We ran DFT-HSE06 on Pd4Cu3Sn2 (space group C2/m) and found that its unit cell volume is 272.2 Å³ and its number of formula units Z is 2.